1. pyrite-type MgTe2 (Pa-3): r2SCAN+rVV10 density 5.31 g/cm3, cohesive energy of the solid 2.99 eV per atom
2. trigonal BiGeTe₃ (P3̄1m, No. 162): HSE06 with spin–orbit coupling undoped Seebeck coefficient at 300 K -117 μV/K, undoped Seebeck coefficient at 600 K -91 μV/K, undoped Seebeck coefficient at 900 K -66 μV/K
3. tetragonal AsLiSr (P4/nmm, No. 129): PET-MAD-S 1.6 (machine-learned potential) single-crystal elastic constant C44 28.67 GPa, Hill-averaged Poisson ratio 0.225, longitudinal sound speed in the polycrystalline material 4.413 km s⁻¹, isotropic aggregate VS 2.630 km s⁻¹, Debye temperature from elastic wave velocities 302.8 K
4. hexagonal Ag₂Mg₆Ni (P6̄2m, No. 189): r²SCAN CIELAB lightness L* 89, redness (a*) -1, CIE 1976 b* coordinate -3, C*ab 3